DFT results

Ir2DySi2 (P4/nmm) was studied in r2SCAN meta-GGA, where its intraband plasma energy at the r2SCAN level equals 4.19 eV, its r2SCAN square-wire resistivity ρ (w = 8 nm, T = 300 K) equals 43.1 μΩ-cm, its electrical resistivity due to phonon scattering at 77 K, calculated with Ziman's formula and the r2SCAN functional equals 7.60 μΩ-cm, its electron transport lifetime τ_tr at 300 K (Drude model, r2SCAN) equals 6.7 fs, its r2SCAN relative temperature coefficient of the electron-phonon resistivity, d(ln ρ)/dT, at 300 K equals 0.362 % per K and its ratio of the largest to the smallest principal resistivity calculated with r2SCAN equals 3.75.